MgZn5O6 in No. 146 by PBEsol → unit cell volume (hexagonal axes, Z = 3) 425.4 Å³
ZnCd3Se4 in No. 215 by PBEsol → unit cell volume 212.5 Å³, number of formula units Z 1, volume per atom 26.56 Å³
Li2Ge4O9 in No. 29 by SevenNet-0 (machine-learned potential) → unit cell volume 715.1 Å³, number of atoms in the cell 60
Pb4Sn4SeS5Te2 in No. 42 by PET-OMat-S (machine-learned potential) → unit cell volume 1856 Å³, number of formula units Z 4, volume per atom 29.01 Å³
layered perovskite Sr2TiO4 by SevenNet-0 (machine-learned potential) → unit cell volume 195.3 Å³, number of formula units Z 2
Nd5AlSe4 in I4/m by r²SCAN+rVV10 → unit cell volume 544.4 Å³, number of atoms in the cell 20
Hf2S3Se in No. 156 by SevenNet-l3i5+D3(BJ) (machine-learned potential) → unit cell volume 135.0 Å³, number of formula units Z 1, volume per atom 22.50 Å³
Hf2NiIrH2 in No. 2 by r2SCAN → unit cell volume 145.3 Å³, number of atoms in the cell 12
TaSi3Ge4 in No. 215 by GFN1-xTB (tight binding) → unit cell volume (8 atoms) 183.3 Å³
Pb2Zr3Se8 in C2/m by r²SCAN+rVV10 → unit cell volume (Z = 2) 737.4 Å³, volume per atom 28.36 Å³
SnSiGe2 in No. 115 by LDA → unit cell volume 98.02 Å³, number of atoms in the cell 4
TaCr2Mo8 in No. 12 by r2SCAN → unit cell volume (22 atoms) 332.7 Å³